DFT results

Compound & Space group & System & Functional & Work function φ [eV] & measured \\
\hline
Pd3Ag2Sn & P2/m & (001) surface, 13.9 Å film & r2SCAN & 4.62 & - \\
In5 Sr4 Y1(100) surface & P4/mmm, #123 & top layer Sr$_{4}$Y, then 5 In & r2SCAN & 2.66 & - \\
C11b niobium disilicide(110) surface & I4/mmm, #139 & - & r2SCAN & 3.89 & NbSi2 (P6222): work function 4.34 eV \\
C2 Sb1 Si1 Ti4(11$\bar{2}$0) surface & P$\bar{6}$m2, #187 & t$_{film}$ = 6.2 Å & HSE06 & 3.45 & - \\
Al1 Au1 Ca1(100) surface & P4/nmm, #129 & t$_{film}$ = 6.4 Å & r²SCAN+SOC & 3.37 & - \\
C6 Sr1(0001) surface & P6$_{3}$/mmc, #194 & top layer half a plane of Sr, then 6 C & r2SCAN & 2.93 & - \\
Hf1 N5 Y4(110) surface & I4/m, #87 & t$_{film}$ = 5.3 Å & HSE06 & 2.28 & - \\
Al1 Ga8 Ni6(10$\bar{1}$1) surface & R$\bar{3}$, #148 & t$_{film}$ = 11.1 Å & HSE06 & 4.55 & - \\
Ag6 Ga5 Zn1(010) surface & C2/m, #12 & t$_{film}$ = 4.4 Å & GAM & 4.34 & - \\
NiSi2 & Cmce & (001) surface, ending in 2 Si over Si & r2SCAN & 4.72 & NiSi2 (Fm-3m): work function 5.03 eV \\
diindium monoxide & - & nanosheet, bilayer, 180° twist, In above subsurface In & LDA & 4.48 & - \\
Ba1 Mg2 Sn2(102) surface & P4/nmm, #129 & - & r2SCAN & 2.66 & - \\
B2 C1 Ir2 La1(110) surface & I4/mmm, #139 & top layer LaB$_{2}$C, then 2 Ir & r2SCAN & 3.06 & - \\
Al1 Hf2 Zr1(001) surface & P4/mmm, #123 & top layer 2 Hf, then ZrAl & r2SCAN & 4.15 & - \\
Rh1 Ta4 & - & slab model of the (110) surface, thickness ≈ 10 Å, indexed as {310} in the underlying cubic cell, Ti substituted for the outermost Ta & r2SCAN & 3.72 & - \\
C2 Nb2 Zr1(103) surface & Immm, #71 & top layer Nb, then ZrC$_{2}$ & r2SCAN & 3.81 & - \\